Simulation summary

crystal; space group; functional; unit cell volume (hexagonal axes, 15 atoms) [Å³]
BiScTe3; R3m; GGA-PBEsol; 457.5